DFT-r2SCAN gives Ag3ZrF7 in Cm an electron density of states mass of 0.71 m_e, an effective density of conduction states at 300 K of 1.5e+19 per cm³, a distance to the next conduction band of 2.68 eV, a hole mass of 12 m_e, a hole density of states mass of 22 m_e and an effective density of valence states at 300 K of 2.6e+21 per cm³.